DFT results

1. chalcopyrite BeSiAs2 (I-42d), Cr on Be's site, in the growth that favours it most: r2SCAN with HSE06 band edges formation energy ΔEf with the Fermi level at the center of the bandgap 1.50 eV
2. HfPdTi (No. 129): r2SCAN reflectance at a wavelength of 450 nm 52 %, reflectance at a wavelength of 550 nm 57 %, reflectance at a wavelength of 633 nm 65 %, reflectance at a wavelength of 650 nm 65 %
3. AgW (No. 67), (100) surface, 6.3 Å film: v2-sregTM electronic DOS in a window of about ±0.2 eV centered on the Fermi energy 0.574 states/eV per atom
4. C18H48GeSi4 (R3): r2SCAN+rVV10 E(VB) − E(VB−1) 0.00 eV
5. Hg6SnP4Cl6 (P213): r2SCAN distance to the convex hull 0.0 meV per atom, cohesion energy 2.22 eV per atom, crystal density 6.42 g/cm^3, ΔHf (incl. SOC) -0.614 eV per atom
6. N₃ZnZr₆ (No. 11), (201̄) surface: r2SCAN specific surface energy 1.6 J/m2
7. As₂Ca₂Mg (No. 36), substitutional C impurity at the As site (CAs), site 4a at 0 0.18 0.75: r2SCAN+rVV10 with HSE06 band edges (remark: further charges may be stable) acceptor level (0/−) above Ev 0.53 eV, acceptor level (0/−) below Ec 1.37 eV
8. Dy4Te3S4 (C2/m): r2SCAN+rVV10 E_form -2.0 eV per atom
9. Bi₁₄O₃₄S₅ (No. 5): r2SCAN shifted to the HSE06 gap refractive index n (λ → ∞) 2.15, high-frequency relative permittivity 4.61, index of refraction at 589 nm 2.30, zero-frequency electronic birefringence Δn(0) 0.074, birefringence at 589 nm 0.141, threshold energy for direct absorption of 1 per micrometer 2.23 eV
10. Sc₆Se₅Zn (No. 12): PET-OMat-S (machine-learned potential) bulk elastic modulus 73 GPa
11. F₅GaMg (No. 20), substitutional Si impurity at the Ga site (SiGa): r2SCAN with HSE06 band edges (remark: further charges may be stable) zero-phonon transition energy for hole capture by the q = 0 defect 6.52 eV, structural relaxation energy after a defect of charge 0 captures a hole 2.27 eV, mean phonon energy ħω for hole capture at q = 0 58 meV, Huang–Rhys factor S (lower bound, hole capture, q = 0) 39.0, classical barrier for nonradiative hole capture in charge state 0 1.99 eV, PL peak position for radiative hole capture by the 0 charge state 4.25 eV
12. Cu2Zn0.75Mn0.25SiS4 (Pmn21), random alloy: r2SCAN ⟨dNN(Zn–S)⟩ 2.35 Å, ⟨dNN(Mn–S)⟩ 2.41 Å
13. PdSc6S4 (Cmcm): r2SCAN atomic volume 19 Å3/atom
14. AlCaLiN₂ (No. 26): r2SCAN+U ΔSCF, scaled to measurement estimated position of the lowest-energy 4f–5d absorption of trivalent cerium 2.12 eV
15. In₀.₄₃₇₅Al₀.₃₇₅Ga₀.₁₈₇₅P/gallium arsenide interface (substrate: GaAs(001)): HSE06 + SOC valence band offset ΔEv (positive if lower in GaAs) -0.702 eV, calculated Eg(In₀.₄₃₇₅Al₀.₃₇₅Ga₀.₁₈₇₅P) 2.152 eV, calculated Eg(GaAs) 1.304 eV
16. FeIr4Al5 (P4/mmm): r2SCAN unscreened intraband plasma energy 4.64 eV, lowest principal unscreened plasma frequency 3.76 eV, αs (opaque sample) 49 %, light transmittance τv of a 10 nm layer 31 %, mean imaginary dielectric constant ε₂ due to interband transitions at wavelengths of 800 to 2500 nm 17
17. Br₆Cd₂Mn (No. 162): r2SCAN+U+rVV10 energy offset ΔE to the next same-spin valence band 0.00 eV
18. Sb₄V (No. 15): HSE06 (remark: doubtful: it relaxed to a cell whose proportions differ from the given one's by over 8%) atomic volume 29 Å3/atom
19. C28H30MnN6O8S2 (P-1): r2SCAN+rVV10 average volume of nitrogen atoms by Bader partitioning 14.7 Å³, average volume of hydrogen atoms by Bader partitioning 6.0 Å³, average volume of manganese atoms by Bader partitioning 10.1 Å³, average volume of carbon atoms by Bader partitioning 9.3 Å³, average volume of oxygen atoms by Bader partitioning 17.2 Å³, average volume of sulfur atoms by Bader partitioning 32.9 Å³
20. Cl₆MgMn (No. 5): r2SCAN+U+rVV10 distance to the convex hull 13 meV per atom, crystal density 2.63 g/cm^3
21. RbNaTa2O6 (P4/mmm): r2SCAN closest Ta–O contact distance 1.96 Å, closest Na–O contact distance 2.77 Å, closest Rb–O contact distance 2.82 Å
22. bismuth disulfide (No. 2): r2SCAN static dielectric constant 43
23. GeSc₂Te₄ (No. 12), Te on the Ge site (TeGe): HSE06 (remark: further charges may be stable) transition level (2+/0) above Ev 0.40 eV, transition level (2+/0) below Ec 0.40 eV, transition level (0/2−) above Ev 0.55 eV, transition level (0/2−) below Ec 0.25 eV
24. C8H12Cl6N6O2Sn (P-1): r2SCAN+rVV10 mean Bader effective charge QB of Sn 2.15 e, mean Bader effective charge QB of C 0.93 e, mean Bader effective charge QB of O -1.25 e, mean Bader effective charge QB of N -1.32 e, mean Bader effective charge QB of H 0.39 e, mean Bader effective charge QB of Cl -0.63 e